{"compound": "NiPd₈B", "space_group": "C2/m, #12", "method": "DFT (PBEsol)", "remark": "the magnetic order is undecided", "maximum local magnetic moment [μ_B]": 0.89, "saturation magnetic polarisation Js [T]": 0.00, "abs(P(EF)) [%]": 0.00, "energy of the lowest non-ferromagnetic order relative to the ferromagnetic state [meV per magnetic atom]": 0.0}
{"compound": "Fe₆NiRh₄Ga", "space_group": "P4/mmm, #123", "method": "DFT (r2SCAN)", "maximum local magnetic moment [μ_B]": 3.40, "saturation magnetic polarisation Js [T]": 1.68, "abs(P(EF)) [%]": 57, "energy of the lowest non-ferromagnetic order relative to the ferromagnetic state [meV per magnetic atom]": 29}
{"compound": "Ag₂InSbO₆", "space_group": "Fmmm, #69", "method": "r2SCAN+rVV10", "maximum local magnetic moment [μ_B]": 0.22, "saturation magnetic polarisation Js [T]": 0.00, "energy of the lowest non-ferromagnetic order relative to the ferromagnetic state [meV per magnetic atom]": -10}
{"compound": "FeCoSi", "space_group": "Pnma, #62", "method": "DFT (r2SCAN)", "maximum local magnetic moment [μ_B]": 2.60, "saturation magnetic polarisation Js [T]": 1.20, "abs(P(EF)) [%]": 46, "energy of the lowest non-ferromagnetic order relative to the ferromagnetic state [meV per magnetic atom]": 41}
{"compound": "Fe2S3", "space_group": "Cmc21", "method": "r2SCAN+rVV10", "maximum local magnetic moment [μ_B]": 3.31, "saturation magnetic polarisation Js [T]": 0.00, "energy of the lowest non-ferromagnetic order relative to the ferromagnetic state [meV per magnetic atom]": -573}
{"compound": "ordered Ba₀.₅Ca₀.₅FeN", "space_group": "P4̄m2, #115", "method": "DFT (r2SCAN)", "maximum local magnetic moment [μ_B]": 2.28, "saturation magnetic polarisation Js [T]": 0.00, "abs(P(EF)) [%]": 0.00, "energy of the lowest non-ferromagnetic order relative to the ferromagnetic state [meV per magnetic atom]": -290}
{"compound": "MnIn₁₅Sb₈P₈", "space_group": "C2, #5", "method": "r2SCANh", "maximum local magnetic moment [μ_B]": 4.13, "saturation magnetic polarisation Js [T]": 0.05}
{"compound": "Ni₂₇Au₁₄Ge₁₀", "space_group": "P3̄, #147", "method": "DFT (r2SCAN)", "remark": "the magnetic order is undecided", "maximum local magnetic moment [μ_B]": 0.13, "saturation magnetic polarisation Js [T]": 0.03, "abs(P(EF)) [%]": 38, "energy of the lowest non-ferromagnetic order relative to the ferromagnetic state [meV per magnetic atom]": 1}
{"compound": "LiVO₂", "space_group": "I4₁/amd, #141", "method": "DFT (r2SCAN)", "remark": "the magnetic order is undecided", "maximum local magnetic moment [μ_B]": 1.42, "saturation magnetic polarisation Js [T]": 0.00, "abs(P(EF)) [%]": 0.00}
{"compound": "Mn3FeS6", "space_group": "R-3", "method": "DFT (r2SCAN)", "maximum local magnetic moment [μ_B]": 3.88, "saturation magnetic polarisation Js [T]": 0.46, "abs(P(EF)) [%]": 100, "energy of the lowest non-ferromagnetic order relative to the ferromagnetic state [meV per magnetic atom]": -157}
{"compound": "DyZr₃N₂", "space_group": "R3̄m, #166", "method": "DFT (r2SCAN)", "remark": "4f moments left out; the magnetic order is undecided", "maximum local magnetic moment [μ_B]": 0.10, "saturation magnetic polarisation Js [T]": 0.03, "abs(P(EF)) [%]": 3, "energy of the lowest non-ferromagnetic order relative to the ferromagnetic state [meV per magnetic atom]": 1}
{"compound": "CuCd2O3", "space_group": "Immm", "method": "r2SCAN+U", "maximum local magnetic moment [μ_B]": 0.57, "saturation magnetic polarisation Js [T]": 0.00, "energy of the lowest non-ferromagnetic order relative to the ferromagnetic state [meV per magnetic atom]": -149.5}
{"compound": "Mg₂MnNi₄Al", "space_group": "I4/mmm, #139", "method": "DFT (r2SCAN)", "maximum local magnetic moment [μ_B]": 3.69, "saturation magnetic polarisation Js [T]": 0.64, "abs(P(EF)) [%]": 15, "energy of the lowest non-ferromagnetic order relative to the ferromagnetic state [meV per magnetic atom]": 38.3}
{"compound": "CaV₅O₇", "space_group": "P2₁, #4", "method": "r2SCAN+U", "maximum local magnetic moment [μ_B]": 2.10, "saturation magnetic polarisation Js [T]": 0.00, "energy of the lowest non-ferromagnetic order relative to the ferromagnetic state [meV per magnetic atom]": -162}
{"compound": "Ba₄NiO₅", "space_group": "I4/m, #87", "method": "DFT (r2SCAN)", "maximum local magnetic moment [μ_B]": 1.64, "saturation magnetic polarisation Js [T]": 0.00, "energy of the lowest non-ferromagnetic order relative to the ferromagnetic state [meV per magnetic atom]": -17}
{"compound": "Gd4Ga2O9", "space_group": "P21/c", "method": "DFT (r2SCAN)", "remark": "the magnetic order is undecided", "maximum local magnetic moment [μ_B]": 6.86, "saturation magnetic polarisation Js [T]": 0.00, "energy of the lowest non-ferromagnetic order relative to the ferromagnetic state [meV per magnetic atom]": -3}
{"compound": "SrCr₃Ga₅", "space_group": "Amm2, #38", "method": "DFT (r2SCAN)", "maximum local magnetic moment [μ_B]": 2.77, "saturation magnetic polarisation Js [T]": 0.00, "abs(P(EF)) [%]": 0.00, "energy of the lowest non-ferromagnetic order relative to the ferromagnetic state [meV per magnetic atom]": -345.1}
{"compound": "Ba₁₈Y₁₁Mo₆SbO₅₄", "space_group": "P1̄, #2", "method": "DFT (r2SCAN)", "remark": "the magnetic order is undecided", "maximum local magnetic moment [μ_B]": 0.37, "saturation magnetic polarisation Js [T]": 0.00}
{"compound": "Fe₆CO₂F₁₈", "space_group": "P3̄m1, #164", "method": "r2SCAN+U+rVV10", "maximum local magnetic moment [μ_B]": 4.09, "saturation magnetic polarisation Js [T]": 0.00, "energy of the lowest non-ferromagnetic order relative to the ferromagnetic state [meV per magnetic atom]": -113.2}
{"compound": "Fe₃(BO₃)₂", "space_group": "Pnnm, #58", "method": "r2SCAN+U", "maximum local magnetic moment [μ_B]": 3.50, "saturation magnetic polarisation Js [T]": 0.00, "energy of the lowest non-ferromagnetic order relative to the ferromagnetic state [meV per magnetic atom]": -12}
{"compound": "BaNd₂NiO₅", "space_group": "Immm, #71", "method": "r2SCAN+U", "remark": "4f moments left out", "maximum local magnetic moment [μ_B]": 1.62, "saturation magnetic polarisation Js [T]": 0.00, "energy of the lowest non-ferromagnetic order relative to the ferromagnetic state [meV per magnetic atom]": -52}
{"compound": "Ti₅Co₆Cu", "space_group": "Immm, #71", "method": "DFT (r2SCAN)", "maximum local magnetic moment [μ_B]": 1.18, "saturation magnetic polarisation Js [T]": 0.24, "abs(P(EF)) [%]": 80, "energy of the lowest non-ferromagnetic order relative to the ferromagnetic state [meV per magnetic atom]": 28}
{"compound": "Rh₃PbBiS₂", "space_group": "R3̄m, #166", "method": "DFT (r2SCAN)", "remark": "the magnetic order is undecided", "maximum local magnetic moment [μ_B]": 0.17, "saturation magnetic polarisation Js [T]": 0.05, "abs(P(EF)) [%]": 13}
{"compound": "Al₂V₂O₇", "space_group": "C2/c, #15", "method": "hybrid DFT (HSE06)", "remark": "the magnetic order is undecided", "maximum local magnetic moment [μ_B]": 0.73, "saturation magnetic polarisation Js [T]": 0.19, "energy of the lowest non-ferromagnetic order relative to the ferromagnetic state [meV per magnetic atom]": -1}